{"compound": "RuW3O8", "space_group": "Immm", "method": "r2SCAN", "mean distance from W to its 6 nearest neighbours [Å]": 2.000}